First-principles data

compound, symmetry, system, method, "phonon-limited resistivity at 300 K along the most conductive direction (r2SCAN, with any spin-orbit correction) [μΩ-cm]", maximum-to-minimum directional resistivity ratio from r2SCAN with any spin-orbit coupling correction, "r2SCAN Ziman electron-phonon resistivity at 77 K, SOC-corrected where applicable [μΩ-cm]", "d ln ρ_e-ph/dT at T = 300 K (r2SCAN, SOC-corrected where applicable) [% per K]", electron mean free time in the Drude model at 300 K [fs], r2SCAN plasma frequency [eV]
Sc2Nb3Si3, Cmcm, spin-orbit: if heavy, DFT-r2SCAN, 53.70, 3.43, 9.64, 0.380, 12.0, 2.32